Calculated properties

When the (001) surface plane of Ca2W2N5 [C2/m] (22.8 Å film) is calculated with HSE (remark: doubtful: it includes the strain energy of another functional's geometry), the surface energy is 0.75 J/m2.
When the (100) surface of Ca4(CN2)N2 [Pnma] is calculated with r2SCAN+rVV10, the surface energy is 0.88 J/m2.
We ran r²SCAN on the (010) surface plane of CaPoO3 [Pnma] and found that its surface energy is 0.75 J/m2.
When the (101) surface plane of Zr7Sn15TaMoO48 [P1] is calculated with r²SCAN (remark: may be polar), the surface energy is 1.23 J/m2.
We ran r2SCAN+rVV10 on the (001) surface plane of ordered GaSe0.75S0.25 [P2/m] and found that its surface energy is 0.12 J/m2.
We ran r²SCAN on the (110) surface plane of Nb4O5 [P4_2/nmc] and found that its surface energy is 1.86 J/m2.
When the (111) surface plane of RbCuTe2 [P4/nmm] is calculated with r2SCAN+rVV10, the surface energy is 0.39 J/m2.
We ran r²SCAN on the (100) surface plane of GaSiSb [P4_12_12] (remark: may be polar) and found that its surface energy is 0.83 J/m2.
We ran r²SCAN on the (111) surface plane of Ga4SbSi3P3N12 [P-43n] (remark: may be polar) and found that its surface energy is 2.18 J/m2.
When the (001) surface plane of FePtNi [C2] (10.6 Å film) is calculated with vdW-DF-cx (remark: doubtful: it includes the strain energy of another functional's geometry), the surface energy is 2.38 J/m2.
When the (130) surface plane of CrMoO4 [Cmmm] is calculated with r²SCAN, the surface energy is 1.34 J/m2.
When the (401) surface of monoclinic Dy2O3 [C2/m] is calculated with r²SCAN, the surface energy is 1.10 J/m2.
When the (10-12) surface plane of Nb3Ge2 [P6_3/mcm] is calculated with r²SCAN, the surface energy is 2.05 J/m2.
When the (110) surface plane of TiNbC2 [P4/mmm] (TiNbC2-terminated, with TiNbC2 beneath) is calculated with r²SCAN, the surface energy is 1.57 J/m2.
We ran r2SCAN+rVV10 on the (201) surface of Cs2Te2S [Pnma] and found that its surface energy is 0.23 J/m2.